{"compound": "ScPdB3", "space_group": "P-6m2", "method": "PBEsol", "total magnetic moment [μB/formula unit]": 0.00}
{"compound": "hexagonal Mn5Ge3", "space_group": "P63/mcm", "method": "PBEsol", "total magnetic moment [μB/formula unit]": 12.47}
{"compound": "Ag14Hg7RuSi6O28", "space_group": "C2", "method": "r2SCAN", "remark": "the magnetic order is undecided", "total magnetic moment [μB/formula unit]": 1.00}
{"compound": "MoVSTe3", "space_group": "P3m1", "method": "r2SCAN+rVV10", "remark": "another spin order may be lower", "total magnetic moment [μB/formula unit]": 1.00}
{"compound": "FeCoPtNi", "space_group": "Pmmm", "method": "optB88-vdW", "total magnetic moment [μB/formula unit]": 5.44}
{"compound": "Ba3Ca2Si2N6", "space_group": "C2/c", "method": "r2SCAN", "total magnetic moment [μB/formula unit]": 0.00}
{"compound": "Cs2MnBr4", "space_group": "Pnma", "method": "r2SCAN+U+rVV10", "total magnetic moment [μB/formula unit]": 0.00}
{"compound": "LaAsTe", "space_group": "Pnma", "method": "HSE06", "total magnetic moment [μB/formula unit]": 0.00}
{"compound": "Ni2FeCo", "space_group": "Pmm2", "method": "PBE", "remark": "another spin order may be lower", "total magnetic moment [μB/formula unit]": 5.47}
{"compound": "EuSr2AlBi3", "space_group": "Cmce", "method": "PBE+U", "total magnetic moment [μB/formula unit]": 0.00}
{"compound": "PbAlO(BO3)", "space_group": "Pnma", "method": "r2SCAN", "total magnetic moment [μB/formula unit]": 0.00}
{"compound": "Tl2CdGeTe4", "space_group": "I-42m", "method": "HSE06+D3", "total magnetic moment [μB/formula unit]": 0.00}
{"compound": "LiBeB5As", "space_group": "Cmce", "method": "r2SCAN+rVV10", "total magnetic moment [μB/formula unit]": 0.00}
{"compound": "L21 TbAu2In", "method": "r2SCAN", "remark": "4f moments left out", "total magnetic moment [μB/formula unit]": 0.00}
{"compound": "CdMnTe2", "space_group": "I-42d", "method": "PBEsol", "remark": "not the ground state", "total magnetic moment [μB/formula unit]": 5.00}
{"compound": "AcBiOS2", "space_group": "P4/nmm", "method": "vdW-DF3-opt2", "total magnetic moment [μB/formula unit]": 0.00}
{"compound": "Co2NiIn", "space_group": "I4/mmm", "method": "PBEsol", "remark": "another spin order may be lower", "total magnetic moment [μB/formula unit]": 3.02}
{"compound": "LiZrIrSi", "space_group": "F-43m", "method": "PBEsol", "total magnetic moment [μB/formula unit]": 0.00}
{"compound": "Tl2CdSiSe4", "space_group": "I-42m", "method": "r2SCAN+rVV10", "total magnetic moment [μB/formula unit]": 0.00}
{"compound": "PbMoO3Se", "space_group": "Amm2", "method": "PBE", "total magnetic moment [μB/formula unit]": 0.00}
{"compound": "CuAuS", "space_group": "Cmme", "method": "HSE06+D3", "total magnetic moment [μB/formula unit]": 0.00}
{"compound": "GdMoB4", "space_group": "Pbam", "method": "r2SCAN", "remark": "the magnetic order is undecided", "total magnetic moment [μB/formula unit]": 7.00}
{"compound": "Ti2Ta2C3", "space_group": "R-3m", "method": "r2SCAN", "total magnetic moment [μB/formula unit]": 0.00}
{"compound": "Y2MgHfS6", "space_group": "P21/c", "method": "r2SCAN", "total magnetic moment [μB/formula unit]": 0.00}
{"compound": "CaLaFeO4", "space_group": "C2221", "method": "r2SCAN+U", "total magnetic moment [μB/formula unit]": 0.00}
{"compound": "Zr4GeC3", "space_group": "P63/mmc", "method": "r2SCAN", "total magnetic moment [μB/formula unit]": 0.00}
{"compound": "Pr2GeAs", "space_group": "Cmcm", "method": "r2SCAN", "remark": "4f moments left out", "total magnetic moment [μB/formula unit]": 0.00}
{"compound": "Ti4TaBi", "space_group": "P-1", "method": "r2SCAN", "total magnetic moment [μB/formula unit]": 1.94}
{"compound": "Ta7Si5As6Se", "space_group": "P-4m2", "method": "r2SCAN", "total magnetic moment [μB/formula unit]": 0.00}
{"compound": "Rb2TiTe2Se", "space_group": "C2/c", "method": "r2SCAN+rVV10", "total magnetic moment [μB/formula unit]": 0.00}
{"compound": "LaBiSb2O8", "space_group": "C2", "method": "r2SCAN", "total magnetic moment [μB/formula unit]": 0.00}
{"compound": "LaInO3", "space_group": "Imma", "method": "r2SCAN", "total magnetic moment [μB/formula unit]": 0.00}